Calculated properties

1. monoclinic LaHoPdTe₃ [P2₁/m, No. 11]: r2SCAN+rVV10 volume-normalised absorption cross-section of a small spherical particle in water over 400–700 nm 9.3 μm²/μm³, volume-normalised absorption cross-section of a small spherical particle in water over 700–1350 nm 1.6 μm²/μm³
2. monoclinic Au₂Zn₈Sn [C2/m, No. 12]: r2SCAN volume-normalised absorption cross-section of a small spherical particle in water over 400–700 nm 5.5 μm²/μm³, volume-normalised absorption cross-section of a small spherical particle in water over 700–1350 nm 1.2 μm²/μm³
3. cubic ScNiRuAl [F4̄3m, No. 216]: r2SCAN volume-normalised absorption cross-section of a small spherical particle in water over 400–700 nm 16 μm²/μm³, volume-normalised absorption cross-section of a small spherical particle in water over 700–1350 nm 6.7 μm²/μm³
4. Re3Ge7 [Cmcm]: r2SCAN volume-normalised absorption cross-section of a small spherical particle in water over 400–700 nm 4.9 μm²/μm³, volume-normalised absorption cross-section of a small spherical particle in water over 700–1350 nm 1.3 μm²/μm³